DFT results

a-Sr0.8Dy0.2O1.1/GaN heterojunction
functional: dielectric-dependent PBE0
remark: a learned potential made the glass; 4f levels left out
computed dielectric film band gap (E_g): 4.544 eV